At the r2SCAN+U+rVV10 level, triclinic Na₂CuCr₂O₈ [P1̄] shows a total magnetic moment per formula unit of 0.00 μB.